Computed values

DFT (r2SCAN) gives SrCuB3As in I4/mmm a formation energy of -0.54 eV per atom.
r2SCAN+rVV10 gives TaN (100) (Fm-3m) covered by Hf$_2$S (10-10) (P6$_3$/mmc) an interfacial work of separation of 2.36 J/m², a minimum distance across the interface d$_{min}$ of 2.25 Å and a work function of the film minus that of the substrate of 1.20 eV.
r2SCAN with HSE06 band edges gives a calcium vacancy (VCa) in strontium calcium hafnium oxide Sr$_3$CaHf$_4$O$_{12}$ in Pm, #6 (growth conditions most conducive to defect formation) a formation energy in the +2 charge state with the Fermi level at the valence band maximum of 2.65 eV, a formation energy in the +1 charge state with the Fermi level at the valence band maximum of 2.94 eV, a formation energy in the -1 charge state with the Fermi level at the valence band maximum of 4.76 eV and a formation energy in the -2 charge state with the Fermi level at the valence band maximum of 5.98 eV.
DFT (r2SCAN) predicts that Cu5O4(PO4)2 in P21/c has a shortest P–O distance of 1.50 Å and a shortest Cu–O distance of 1.83 Å.
DFT (r2SCAN) predicts that La3CoIn in R-3c has a number of electrons in occupied 5s states per In atom of 1.3, a mean energy of the filled indium 5s states measured from the Fermi level of -4.87 eV, a number of electrons in occupied 5p states per In atom of 2.3 and a mean energy of the filled indium 5p states measured from the Fermi level of -0.83 eV.
r2SCAN+rVV10 predicts that Ra$_2$NCl in R-3m, #166 has a principal component of the electric field gradient at the radium site of -2.76 ×10²¹ V/m², an asymmetry parameter of the electric field gradient at Ra of 0.00, a principal component of the electric field gradient at the nitrogen site of 0.58 ×10²¹ V/m², an asymmetry parameter of the electric field gradient at N of 0.00, a N quadrupolar coupling constant C$_Q$ (absolute value) of 0.286 MHz and a highest N NQR frequency of 0.214 MHz.
DFT (r2SCAN) predicts that the palladium rhodium titanium selenide PdRhTiSe$_4$ in Cm, #8 has a L* of 74, an a* value of -2, a CIELAB b* of 7 and a C* (CIELAB color) of 7.
DFT (r2SCAN) gives the zirconium platinum aluminum antimonide Zr$_2$Pt$_2$AlSb in I-42d, #122 (at a temperature of 300 K) a lattice contribution to the thermal conductivity parallel to a of 12 W m-1 K-1, a lattice thermal conductivity along the b axis of 12 W m-1 K-1 and a lattice thermal conductivity along [001] of 12 W m-1 K-1.
DFT (r2SCAN) gives La$_5$Y$_3$ intermetallic in Pmmm, #47 a logarithmic volume derivative of the magnetic moment of 2.94 and a bulk modulus B of 27.1 GPa.
DFT (r2SCAN) gives TiAlCa$_2$Si$_2$O$_9$F in P1, #1 a bulk modulus of 133 GPa.
r2SCAN+rVV10 with HSE06 band edges predicts that the Ba$_3$P$_4$ (010) (Fdd2)/ZnO (11-20) (P6$_3$mc) heterojunction has a valence band offset E$_v$(film) − E$_v$(substrate) of 2.44 eV and a conduction band offset E$_c$(film) − E$_c$(substrate) of 0.990 eV.
DFT (r2SCAN) gives NdPtSn in P-62m a reflectance at 450 nm of 47 %, a reflectance at 550 nm of 51 %, a reflectance at 633 nm of 52 % and a reflectance at 650 nm of 52 %.
DFT (r2SCAN) predicts that Sr2MnAlS5 in P1 has an atomic volume of 22.4 Å3/atom.
PET-MAD-S 1.6+D3(BJ) (machine-learned potential) gives W4S4TeSe3 in Cm an atomic volume of 19.8 Å3/atom.
r2SCAN+U predicts that AlMoO3 in P21/m has a constant-volume specific heat capacity at 298 K of 0.511 J g⁻¹ K⁻¹.
r2SCAN with HSE06 band edges gives a VN contact on H-terminated diamond (001) (remark: this method failed its lab check) a Φ$_{Bn}$ of 4.97 eV and a Φ$_{Bp}$ of 0.33 eV.
linear response in PBEsol predicts that Y$_3$As$_2$Se in Immm, #71 has an EPC constant λ of 0.22.
DFT (r2SCAN) gives the scandium zirconium oxide Sc$_2$Zr$_2$O$_7$ in C2/m, #12 an ε$_∞$ of 3.86, a refractive index of 1.96, a birefringence δ of 0.055, a below-bandgap Fresnel reflectance of 0.106, an electronic polarisability of 18.8 Å³ per formula unit and a highest polar LO phonon frequency of 988 cm^-1.
DFT (r2SCAN) predicts that Ba$_5$Au$_2$Ga intermetallic in I4/mcm, #140 has a number of interstitial electrons per formula unit of 0.05.
DFT-PBEsol predicts that Ta$_5$Fe intermetallic in P4/mmm, #123 (+2.4% (100) biaxial strain) has a density of states within about 0.2 eV of the Fermi energy of 0.866 states/eV per atom, a near-E$_F$ spin polarization of 6.49 %, a highest spin magnetic moment among all atomic sites of 0.840 μB, an energy difference ΔE with respect to the unstrained lattice of 15.66 meV per atom and an average in-plane stress (tensile positive) of 5.885 GPa.
hybrid DFT (HSE06) predicts that the magnesium cadmium zinc sulfide MgCdZnS$_3$ in P3m1, #156 (-1.2% (0001) biaxial strain) has a calculated min. direct gap of 2.699 eV.
DFT (r2SCAN) gives Hf2Mn3Al in R-3m a principal component of the electric field gradient at the hafnium site of 4.31 ×10²¹ V/m², an asymmetry parameter of the electric field gradient at Hf of 0.94, a Hf quadrupolar coupling constant C$_Q$ (absolute value) of 351 MHz, a highest Hf NQR frequency of 68.1 MHz, a principal component of the electric field gradient at the manganese site of 3.24 ×10²¹ V/m² and an asymmetry parameter of the electric field gradient at Mn of 0.48.
DFT (r2SCAN) predicts that a neutral platinum vacancy (VPt) in Ba$_3$Pt$_4$Au$_{11}$ intermetallic in P-62m, #189 (Pt-rich) has a formation enthalpy of 0.44 eV.
LAK predicts that AlGaInSbP$_4$ in Pm, #6 has a calculated band gap of 0.00 eV.